Calculated properties

Compound	Space group	System	Theory	Surface electron affinity [eV]	lab value
Ba2F6ORu(010) surface	Cc	outermost layer F, subsurface F and Ba, from the bulk band edges	DFT (r2SCAN)	5.30	-
Hg2ZnTe3	I-4m2	(100) surface, 6.7 Å film	r2SCAN+D3(BJ)	3.90	-
MoS2	P63/mmc	(0001) surface, ending in S over Mo, from the bulk band edges	hybrid DFT (HSE06)	4.21	MoS2 (P63/mmc): surface electron affinity 4 eV
AlAsGa2Se3(010) surface	Cm	3.9 Å thick layer	WC	3.48	-
MgSSe2Zn2(100) surface	I-4m2	7.9 Å thick layer	DFT-PBEsol	3.74	-
farringtonite tribasic magnesium phosphate(010) surface	P21/c	outermost layer half a plane of Mg, subsurface O, from the bulk band edges	hybrid DFT (HSE06)	0.55	-
ternary skutterudite Rh2Ge3Se3	R-3	(11-20) surface, ending in half a plane of Rh4Ge2Se2 over Ge2Se2, from the bulk band edges	hybrid DFT (HSE06)	3.74	-
Cs2F6InNa(110) surface	Fm-3m	outermost layer 2 F, subsurface Cs2NaInF2, from the bulk band edges	DFT (r2SCAN)	2.24	-
silver orthotellurate (Ag6TeO6)	R-3	(11-20) surface, 10.3 Å thick layer	HSE03	4.45	-
ordered CuIn0.5Al0.5Te2(100) surface	I-4	12.2 Å thick layer	PBEsol+D3(BJ)	3.58	-
Cs2F6RbY(210) surface	Fm-3m	outermost layer F, subsurface RbYF2, from the bulk band edges	DFT (r2SCAN)	0.37	-
zinc titanium nitride (ZnTiN2)	Pna21	(100) surface, outermost layer ZnTiN2, subsurface ZnTiN2, from the bulk band edges	DFT (r2SCAN)	2.10	-
olivine-type AsLiMgO4(101) surface	-	outermost layer half a plane of Li, subsurface 2 O, from the bulk band edges	DFT (r2SCAN)	1.97	-
Ba2ZnB6O12	P-1	(001) surface, ending in Zn over O, from the bulk band edges	hybrid DFT (HSE06)	0.79	-
WSeS	P-6m2	(0001) surface, ending in Se over W, from the bulk band edges	hybrid DFT (HSE06)	4.13	-
1T-SnSe2	P-3m1	(10-13) surface, ending in Se over Se, Sn and Se, from the bulk band edges	hybrid DFT (HSE06)	5.49	SnSe2 (P-3m1): surface electron affinity 5.18 eV (n-type)
AgTeTl(101) surface	Pnma	outermost layer Tl, subsurface Tl and Te, from the bulk band edges	hybrid DFT (HSE06)	3.27	-
Au2LaO16S4(10-1) surface	C2/m	outermost layer 2 O, subsurface 2 O, 2 O and 2 S, from the bulk band edges	hybrid DFT (HSE06)	5.97	-
Ag2S2Sr(10-12) surface	P-3m1	outermost layer S, subsurface Ag, from the bulk band edges	DFT (r2SCAN)	3.71	-
scheelite lutetium orthoniobate(101) surface	I41/a	outermost layer O, subsurface Lu, from the bulk band edges	DFT (r2SCAN)	1.79	-
BCuSSe(010) surface	Cc	outermost layer S, subsurface B, from the bulk band edges	hybrid DFT (HSE06)	3.16	-
GdRbSe2(10-11) surface	R-3m	outermost layer half a plane of Rb, subsurface Se, from the bulk band edges	hybrid DFT (HSE06)	1.97	-
4M-yttrium selenide fluoride(100) surface	-	outermost layer F, subsurface Y, from the bulk band edges	hybrid DFT (HSE06)	3.15	-
strontium dinitrate (Sr(NO3)2)	Pa-3	(111) surface, outermost layer 3 O, subsurface 3 O and 3 N, from the bulk band edges	hybrid DFT (HSE06)	3.93	-